Q: What does r2SCAN meta-GGA give for B11 TiAu (P4/nmm, No. 129)?
A: The high-energy cut-off of the phonon spectrum is 36 meV.